Calculations on Ag2SnSe3 (space group Imm2) with r2SCAN + SOC (remark: The undoped crystal's own electrons and holes change the coefficient by 10 μV/K or more up to 10²⁰ per cm³ at 300 K, up to 10²⁰ at 600 K and up to 10²⁰ at 900 K, and the second set's often at heavier doping and lower temperature too. Those values, of which some even have their sign reversed, hang on the overlap, and on giving electrons and holes the same relaxation time. r2SCAN can close a real gap) yield a undoped Seebeck coefficient (c, 300 K) of -39 μV/K, a undoped Seebeck coefficient (c, 600 K) of -42 μV/K and a undoped Seebeck coefficient (c, 900 K) of -27 μV/K.
With HSE06 + SOC, we obtain for LaZnSbO (space group P4/nmm) a undoped Seebeck coefficient (a, 300 K) of -199 μV/K, a undoped Seebeck coefficient (a, 600 K) of -132 μV/K, a undoped Seebeck coefficient (a, 900 K) of -94 μV/K, a undoped Seebeck coefficient (c, 300 K) of -113 μV/K, a undoped Seebeck coefficient (c, 600 K) of -59 μV/K and a undoped Seebeck coefficient (c, 900 K) of -10 μV/K.